When C₁₄H₁₂N₂O₂ [No. 14] is calculated with r2SCAN+rVV10, the unit cell volume (60 atoms) is 547.8 Å³ and the volume per atom is 9.130 Å³.
When Pd2GeS4 [P4/nmm] is calculated with r2SCAN+rVV10, the unit cell volume is 306.2 Å³ and the number of atoms in the cell is 14.
When Al₃AsIn₂Sb₄ [No. 160] is calculated with PBEsol+D3(BJ), the unit cell volume (hexagonal axes) is 874.1 Å³, the number of formula units Z is 3 and the volume per atom is 29.14 Å³.
When NbPb₄Sc [No. 97] is calculated with DFT-PBEsol, the unit cell volume is 300.7 Å³, the number of formula units Z is 2 and the volume per atom is 25.06 Å³.
We ran MEAM (force field) on Ca₄Mg₃ [No. 148] and found that its unit cell volume (hexagonal axes, Z = 6) is 1344 Å³.
When C₇NbSi₆ [No. 160] is calculated with DFT-PBE, the unit cell volume (hexagonal axes) is 463.7 Å³ and the number of atoms in the cell is 42.
We ran r2SCAN+U+rVV10 on Cu(AsF6)2 [P-1] and found that its unit cell volume (15 atoms) is 175.1 Å³.
When K2NiF4-type rubidium tetrafluorozincate is calculated with DFT-PBEsol, the unit cell volume is 232.0 Å³ and the number of atoms in the cell is 14.
When Nb₂O₆W [No. 136] is calculated with DFT-r2SCAN, the unit cell volume (Z = 2) is 207.9 Å³.
We ran DFT-r2SCAN on AlLi₂Si₃ [No. 115] and found that its unit cell volume (Z = 1) is 100.4 Å³.
When NbSi₈Ti₃ [No. 21] is calculated with DFT (LDA), the unit cell volume is 328.7 Å³ and the number of formula units Z is 2.
We ran DFT-r2SCAN on InNaS₂ [No. 164] and found that its unit cell volume (Z = 1) is 84.63 Å³ and its volume per atom is 21.16 Å³.
We ran DFT-PBE on BAl5N6 [R3] and found that its unit cell volume (hexagonal axes) is 351.6 Å³, its number of atoms in the cell is 36 and its volume per atom is 9.766 Å³.
When InPSi [No. 160] is calculated with DFT-HSE06, the unit cell volume (hexagonal axes) is 426.2 Å³, the number of formula units Z is 6 and the volume per atom is 23.68 Å³.
When Cu₂PrSn₂ [No. 129] is calculated with DFT-r2SCAN, the unit cell volume is 210.8 Å³, the number of formula units Z is 2 and the volume per atom is 21.08 Å³.
We ran MACE-MPA-0+D3(BJ) (machine-learned potential) on selenium(IV) oxide (SeO₂) [No. 1] and found that its unit cell volume is 97.00 Å³, its number of formula units Z is 2 and its volume per atom is 16.17 Å³.